[HISS] orthorhombic HgPb3S2Se2 [Pmm2, No. 25]: cell volume V = 213.6 Å³, number of atoms in the cell = 8, volume per atom = 26.69 Å³
[r2SCAN+U] triclinic Mn8AlSi15O40 [P1, No. 1]: cell volume V (Z = 1) = 622.7 Å³, volume per atom = 9.730 Å³